First-principles data

crystal; space group; method; remark; result
SnSSe; Cc, monoclinic; PBEsol; -; "minimum optical phonon frequency ω_min at the Γ point (imaginary modes negative) 39.69 cm^-1; average κL at 300 K 0.829 W m⁻¹ K⁻¹; directionally averaged lattice thermal conductivity at 300 K without isotope scattering 0.838 W m⁻¹ K⁻¹"
W3MoSe6S2; P3m1, trigonal; r²SCAN+SOC; The undoped crystal's own electrons and holes change the coefficient by 10 μV/K or more up to 10¹⁸ per cm³ at 600 K and up to 10¹⁹ at 900 K, and the second set's often at heavier doping and lower temperature too. Those values, of which some even have their sign reversed, hang on the gap, and on giving electrons and holes the same relaxation time. r2SCAN usually makes a gap too narrow. HSE06 gives these bands a gap of 0.78 eV; "Seebeck coefficient at zero doping and T = 300 K -254 μV/K; Seebeck coefficient at zero doping and T = 600 K -139 μV/K; Seebeck coefficient at zero doping and T = 900 K -94 μV/K"